Co3PtSi4 [R3] by LDA -> volume of the unit cell (hexagonal axes, 24 atoms) 271.1 Å³, volume per atom 11.30 Å³
AgTe5 [Cmcm] by r²SCAN+rVV10 -> volume of the unit cell 704.9 Å³, number of atoms in the cell 24
CaNi2SiAs [I4mm] by r2SCAN -> volume of the unit cell 155.8 Å³, number of formula units Z 2, volume per atom 15.58 Å³
NbI2Cl [C2/m] by r²SCAN+D4 -> volume of the unit cell 507.4 Å³, number of atoms in the cell 16
HfSnSi2O7 [C2] by optPBE-vdW -> volume of the unit cell 286.9 Å³, number of formula units Z 2
Ta3Pt [Pm-3n] by LDA -> volume of the unit cell 132.3 Å³, number of atoms in the cell 8
SnInBSe5 [R3m] by r²SCAN+rVV10 -> volume of the unit cell (hexagonal axes) 566.4 Å³, number of atoms in the cell 24
Sn2Ir [Fm-3m] by LDA -> volume of the unit cell 250.4 Å³, number of formula units Z 4, volume per atom 20.87 Å³